DFT results

Within r2SCAN meta-GGA, Sr2MgPt2Sn3 in Cm is found to have an energy above hull (E_hull) of 24 meV/atom, an E_coh of 4.11 eV/atom, a total DOS at the Fermi energy of 0.36 per eV per atom, an unrenormalized Sommerfeld coefficient γ0 of 6.80 mJ/(mol K²), a mass density of 7.99 g cm⁻³ and a formation energy E_f calculated with spin–orbit coupling (SOC) of -0.790 eV/atom. the Mg-Ag-In compound Mg2AgIn in I4/mmm, No. 139 was studied in r2SCAN meta-GGA, where its energy above hull (E_hull) equals 36 meV/atom, its E_coh equals 2.31 eV/atom, its total DOS at the Fermi energy equals 0.33 per eV per atom, its unrenormalized Sommerfeld coefficient γ0 equals 3.16 mJ/(mol K²) and its mass density equals 5.57 g cm⁻³.